DFT results

At the r²SCAN with HSE06 band edges level, Se on Hg's site in HgBeSe2 [Pna21] shows a (2+/+) thermodynamic transition level above the valence band edge of 0.14 eV, a (2+/+) thermodynamic transition level below the conduction band edge of 1.78 eV, a (+/0) thermodynamic transition level above the valence band edge of 0.43 eV, a (+/0) thermodynamic transition level below the conduction band edge of 1.49 eV, a (0/2-) thermodynamic transition level above the valence band edge of 1.40 eV and a (0/2-) thermodynamic transition level below the conduction band edge of 0.51 eV.
According to r²SCAN with HSE06 band edges, the point defect Vac_{O} in two-layer pseudowollastonite (CaSiO3) (site 8f at 0.23 0.4 0.39) (remark: further charges may be stable) has a free-to-bound emission linewidth at 300 K (electron capture in charge state +1) of 0.85 eV.
According to HSE06+BSE, CdI2-type NiO2 (+3% uniaxial strain along [0001]) has a lowest bright exciton energy of 2.789 eV.
According to r2SCAN, Pd3Bi2Se2 [C2/m] has a Drude plasma energy ħΩ_p of 3.46 eV, a √⟨v_F²⟩ of 6.02 ×10⁵ m/s, a ρλ of 26.4 ×10⁻¹⁶ Ω m², a minimum plasma frequency of 2.94 eV, a max. plasma freq. of 3.89 eV and a product of bulk resistivity and mean free path (ρ0λ) along the optimal axis of 21.6 ×10⁻¹⁶ Ω m².
According to r2SCAN, Ru3MnTi4 [P4/mmm] has an E_form of -0.7 eV/atom.
At the PBEsol level, LaCuGa [P63/mmc] shows an E_form of -0.4 eV/atom.
According to r²SCAN+rVV10 with HSE06 band edges, LiTa3O8(110) [C2/c]/AlInAs2(100) [P-4m2] [zincblende (110)], fit 2 has a valence band offset Ev(LiTa3O8) − Ev(AlInAs2) of -3.44 eV and a conduction band offset Ec(LiTa3O8) − Ec(AlInAs2) of 0.0656 eV.
At the vdW-DF2 level, orthorhombic KCN [Pmmn] shows a compression modulus of 18 GPa. In the lab, KCN (NaCl type, Fm-3m) shows a bulk modulus of 14.3 GPa.